We ran r²SCAN+rVV10 on Sb4Se3 (R-3m) and found that its volume-normalised absorption cross-section of a small spherical particle in water over 400–700 nm is 8.3 μm²/μm³ and its volume-normalised absorption cross-section of a small spherical particle in water over 700–1350 nm is 2.5 μm²/μm³.

We ran r²SCAN on tetragonal Pt4CuZn (P4/mmm, #123) and found that its volume-normalised absorption cross-section of a small spherical particle in water over 400–700 nm is 17 μm²/μm³ and its volume-normalised absorption cross-section of a small spherical particle in water over 700–1350 nm is 3.6 μm²/μm³.

We ran r²SCAN on hexagonal Ti2Fe3Al (P63/mmc, #194) and found that its volume-normalised absorption cross-section of a small spherical particle in water over 400–700 nm is 13 μm²/μm³ and its volume-normalised absorption cross-section of a small spherical particle in water over 700–1350 nm is 4.0 μm²/μm³.

When rhombohedral Ca4Pt2Au (R-3m, #166) is calculated with r²SCAN, the volume-normalised absorption cross-section of a small spherical particle in water over 400–700 nm is 26 μm²/μm³ and the volume-normalised absorption cross-section of a small spherical particle in water over 700–1350 nm is 7.4 μm²/μm³.

We ran r²SCAN on orthorhombic La3Ru (Pnma, #62) and found that its volume-normalised absorption cross-section of a small spherical particle in water over 400–700 nm is 16 μm²/μm³ and its volume-normalised absorption cross-section of a small spherical particle in water over 700–1350 nm is 4.7 μm²/μm³.

When orthorhombic TiPd3Cu (Cmcm, #63) is calculated with r²SCAN, the volume-normalised absorption cross-section of a small spherical particle in water over 400–700 nm is 9.1 μm²/μm³ and the volume-normalised absorption cross-section of a small spherical particle in water over 700–1350 nm is 3.5 μm²/μm³.

We ran r²SCAN on orthorhombic Nb5Ga (Cmmm, #65) and found that its volume-normalised absorption cross-section of a small spherical particle in water over 400–700 nm is 12 μm²/μm³ and its volume-normalised absorption cross-section of a small spherical particle in water over 700–1350 nm is 3.6 μm²/μm³.

We ran r²SCAN on rhombohedral LaHfN2 (R-3m, #166) and found that its volume-normalised absorption cross-section of a small spherical particle in water over 400–700 nm is 25 μm²/μm³ and its volume-normalised absorption cross-section of a small spherical particle in water over 700–1350 nm is 15 μm²/μm³.

When Zr5Zn4In (P4/mmm) is calculated with r²SCAN, the volume-normalised absorption cross-section of a small spherical particle in water over 400–700 nm is 13 μm²/μm³ and the volume-normalised absorption cross-section of a small spherical particle in water over 700–1350 nm is 4.7 μm²/μm³.

When tetragonal SrIr2SiAs (I4mm, #107) is calculated with r²SCAN, the volume-normalised absorption cross-section of a small spherical particle in water over 400–700 nm is 17 μm²/μm³ and the volume-normalised absorption cross-section of a small spherical particle in water over 700–1350 nm is 5.4 μm²/μm³.

When Zr9Mo4Si (P63/mmc) is calculated with r²SCAN, the volume-normalised absorption cross-section of a small spherical particle in water over 400–700 nm is 11 μm²/μm³ and the volume-normalised absorption cross-section of a small spherical particle in water over 700–1350 nm is 3.6 μm²/μm³.

When orthorhombic La2Pt8Sn (Amm2, #38) is calculated with r²SCAN, the volume-normalised absorption cross-section of a small spherical particle in water over 400–700 nm is 16 μm²/μm³ and the volume-normalised absorption cross-section of a small spherical particle in water over 700–1350 nm is 4.0 μm²/μm³.

We ran r²SCAN on orthorhombic Ag5AuZn6 (Cmmm, #65) and found that its volume-normalised absorption cross-section of a small spherical particle in water over 400–700 nm is 22 μm²/μm³ and its volume-normalised absorption cross-section of a small spherical particle in water over 700–1350 nm is 0.61 μm²/μm³.

We ran r²SCAN on NpCo2 (R3m) and found that its volume-normalised absorption cross-section of a small spherical particle in water over 400–700 nm is 9.4 μm²/μm³ and its volume-normalised absorption cross-section of a small spherical particle in water over 700–1350 nm is 3.4 μm²/μm³.

When tetragonal LaRhSi (P4/nmm, #129) is calculated with r²SCAN, the volume-normalised absorption cross-section of a small spherical particle in water over 400–700 nm is 14 μm²/μm³ and the volume-normalised absorption cross-section of a small spherical particle in water over 700–1350 nm is 4.8 μm²/μm³.

We ran r²SCAN on monoclinic Mg2HfNbN4 (P2/m, #10) and found that its volume-normalised absorption cross-section of a small spherical particle in water over 400–700 nm is 3.0 μm²/μm³ and its volume-normalised absorption cross-section of a small spherical particle in water over 700–1350 nm is 20 μm²/μm³.

We ran r²SCAN on Pt2Ge3 (R-3c) and found that its volume-normalised absorption cross-section of a small spherical particle in water over 400–700 nm is 14 μm²/μm³ and its volume-normalised absorption cross-section of a small spherical particle in water over 700–1350 nm is 4.5 μm²/μm³.

When CaRuIrC2 (I-4m2) is calculated with r²SCAN, the volume-normalised absorption cross-section of a small spherical particle in water over 400–700 nm is 13 μm²/μm³ and the volume-normalised absorption cross-section of a small spherical particle in water over 700–1350 nm is 9.0 μm²/μm³.

We ran r²SCAN on cubic YMgCuZn (F-43m, #216) and found that its volume-normalised absorption cross-section of a small spherical particle in water over 400–700 nm is 20 μm²/μm³ and its volume-normalised absorption cross-section of a small spherical particle in water over 700–1350 nm is 5.8 μm²/μm³.

We ran r²SCAN on Sc3Cu4Zn2 (C2/m) and found that its volume-normalised absorption cross-section of a small spherical particle in water over 400–700 nm is 25 μm²/μm³ and its volume-normalised absorption cross-section of a small spherical particle in water over 700–1350 nm is 5.3 μm²/μm³.

When orthorhombic Ta3SiN (Cmcm, #63) is calculated with r²SCAN, the volume-normalised absorption cross-section of a small spherical particle in water over 400–700 nm is 13 μm²/μm³ and the volume-normalised absorption cross-section of a small spherical particle in water over 700–1350 nm is 4.1 μm²/μm³.

When CaIrZnAl (Cmc21) is calculated with r²SCAN, the volume-normalised absorption cross-section of a small spherical particle in water over 400–700 nm is 20 μm²/μm³ and the volume-normalised absorption cross-section of a small spherical particle in water over 700–1350 nm is 6.3 μm²/μm³.

We ran r²SCAN on BiSc6Se3S2 (C2/m) and found that its volume-normalised absorption cross-section of a small spherical particle in water over 400–700 nm is 24 μm²/μm³ and its volume-normalised absorption cross-section of a small spherical particle in water over 700–1350 nm is 12 μm²/μm³.

When Sc6FeAs2 (P-62m) is calculated with r²SCAN, the volume-normalised absorption cross-section of a small spherical particle in water over 400–700 nm is 17 μm²/μm³ and the volume-normalised absorption cross-section of a small spherical particle in water over 700–1350 nm is 6.3 μm²/μm³.